First-principles data

DFT (PBEsol) run on NbW3CN3 (space group P3m1) finished: volume of the conventional unit cell (Z = 1) = 82.55 Å³, volume per atom = 10.32 Å³
AM05 run on WMo (space group Fd3̄m) finished: volume of the unit cell (16 atoms) = 247.4 Å³, volume per atom = 15.46 Å³
BEEF-vdW run on Ba₂YInTe₅ (space group Cmc2₁) finished: cell volume = 1376 Å³, number of formula units Z = 4
DFT (PBEsol) run on SrCaCo8Sn4 (space group I422) finished: unit cell volume = 465.1 Å³, number of formula units Z = 2
MACE-MPA-0+D3(BJ) (machine-learned potential) run on SrBiS₂F (space group P4/nmm) finished: conventional cell volume = 227.6 Å³, number of formula units Z = 2
DFT (r2SCAN) run on Ca₂AgPuO₆ (space group C2/m) finished: volume of the conventional unit cell (Z = 2) = 290.2 Å³, volume per atom = 14.51 Å³
DFT (PBEsol) run on AgFe₂SbTe₄ (space group Fmm2) (remark: not the ground state) finished: cell volume V (32 atoms) = 927.3 Å³
r²SCAN+rVV10 run on cubic trilithium bismuthide finished: cell volume V = 297.8 Å³, number of formula units Z = 4
r²SCAN+rVV10 run on YMoB₄ (space group Pbam) finished: cell volume V = 253.2 Å³, number of atoms in the cell = 24
PET-OMAD-S (machine-learned potential) run on HfNbSi₄ (space group Amm2) finished: conventional cell volume = 183.0 Å³, number of formula units Z = 2, volume per atom = 15.25 Å³
DFT (r2SCAN) run on diyttrium triselenide (Y₂Se₃) (space group C2/c) finished: unit-cell volume (20 atoms) = 578.9 Å³
DFT (PBEsol) run on MgSc₂CSb (space group P4/mmm) finished: unit cell volume (5 atoms) = 88.01 Å³, volume per atom = 17.60 Å³